First-principles data

We ran GFN1-xTB (tight binding) on HfSi4C5 (R3m) and found that its conventional cell volume (hexagonal axes, Z = 3) is 367.9 Å³.
We ran GGA-PBEsol on GaAl2 (C2/m) and found that its conventional cell volume is 200.3 Å³ and its number of atoms in the cell is 12.
When ThPuTe6 (Amm2) is calculated with r²SCAN+rVV10, the unit cell volume (Z = 2) is 499.4 Å³.
When ZrPt5Al (Cmmm) is calculated with r²SCAN, the unit cell volume (28 atoms) is 436.8 Å³.
We ran PET-MAD-S 1.6 (machine-learned potential) on PbWO4 (I41/amd) and found that its conventional cell volume is 415.4 Å³ and its number of atoms in the cell is 24.
We ran r²SCAN on SrSiN2 (Cmce) and found that its unit cell volume is 439.1 Å³ and its number of formula units Z is 8.
We ran r²SCAN on RuRh2CoAl4 (C2/m) and found that its volume of the conventional unit cell (Z = 2) is 203.9 Å³.
When Sc3RuRh2Ga3 (P-62m) is calculated with PET-OMAD-S (machine-learned potential), the unit cell volume is 144.3 Å³, the number of formula units Z is 1 and the volume per atom is 16.03 Å³.
We ran HISS on Zr4N (Cmmm) and found that its cell volume V is 194.7 Å³ and its number of atoms in the cell is 10.
When SnPb2SiO8 (Immm) is calculated with SevenNet-l3i5 (machine-learned potential), the volume of the conventional unit cell (24 atoms) is 297.8 Å³.
When Zr2CN (P-3m1) is calculated with GGA-PBEsol, the volume of the unit cell is 147.5 Å³ and the number of formula units Z is 3.
We ran r²SCAN on cubic pyrochlore Cd2Nb2O7 and found that its unit cell volume is 1121 Å³ and its number of atoms in the cell is 88.